Calculated properties

We ran r²SCAN on GaPO3Se (P1, triclinic) (remark: signs depend on the cell's orientation) and found that its piezoelectric strain coefficient (d31) is 3.6 pC/N, its piezoelectric strain coefficient (d32) is 1.0 pC/N, its piezoelectric strain coefficient (d33) is -5.2 pC/N, its piezoelectric strain coefficient (d34) is -3.8 pC/N, its piezoelectric strain coefficient (d35) is 7.2 pC/N and its piezoelectric strain coefficient (d36) is -6.1 pC/N.
We ran r²SCAN on MgTa2S4 (Imm2, orthorhombic) (remark: signs depend on the cell's orientation) and found that its piezoelectric strain coefficient (d15) is -1.1 pC/N, its piezoelectric strain coefficient (d24) is -9.0 pC/N, its piezoelectric strain coefficient (d31) is -1.2 pC/N, its piezoelectric strain coefficient (d32) is -0.3 pC/N and its piezoelectric strain coefficient (d33) is 0.7 pC/N.
We ran r2SCAN+rVV10 and r2SCAN on ordered CdSe0.5S0.5 (P3m1, trigonal) (remark: signs depend on the cell's orientation) and found that its piezoelectric strain coefficient (d15) is 14.5 pC/N, its piezoelectric strain coefficient (d22) is -1.7 pC/N, its piezoelectric strain coefficient (d31) is 4.9 pC/N and its piezoelectric strain coefficient (d33) is -9.5 pC/N.
When wurtzite-derived Mg2SbN3 is calculated with r²SCAN (remark: signs depend on the cell's orientation), the piezoelectric strain coefficient (d15) is -4.7 pC/N, the piezoelectric strain coefficient (d24) is -4.1 pC/N, the piezoelectric strain coefficient (d31) is -4.5 pC/N, the piezoelectric strain coefficient (d32) is -4.8 pC/N and the piezoelectric strain coefficient (d33) is 10.9 pC/N.
We ran r2SCAN+rVV10 and r2SCAN on BaCa2SbAs (P4mm, tetragonal) (remark: signs depend on the cell's orientation) and found that its piezoelectric strain coefficient (d15) is 0.2 pC/N, its piezoelectric strain coefficient (d31) is 15.5 pC/N and its piezoelectric strain coefficient (d33) is -40.5 pC/N.
We ran r2SCAN+rVV10 and r2SCAN on La3AlSe6 (Cmc21, orthorhombic) (remark: signs depend on the cell's orientation) and found that its piezoelectric strain coefficient (d15) is 3.0 pC/N, its piezoelectric strain coefficient (d24) is -2.1 pC/N, its piezoelectric strain coefficient (d31) is 0.0 pC/N, its piezoelectric strain coefficient (d32) is -1.8 pC/N and its piezoelectric strain coefficient (d33) is 0.1 pC/N.
We ran r²SCAN on CaZn2Si2O7·H2O (Aea2) (remark: signs depend on the cell's orientation) and found that its piezoelectric strain coefficient (d15) is 10.4 pC/N, its piezoelectric strain coefficient (d24) is 0.8 pC/N, its piezoelectric strain coefficient (d31) is 2.0 pC/N, its piezoelectric strain coefficient (d32) is -2.8 pC/N and its piezoelectric strain coefficient (d33) is -1.0 pC/N.
We ran r²SCAN on NbP2S8 (P-4n2, tetragonal) (remark: signs depend on the cell's orientation) and found that its piezoelectric strain coefficient (d15) is -1.6 pC/N and its piezoelectric strain coefficient (d31) is -1.3 pC/N.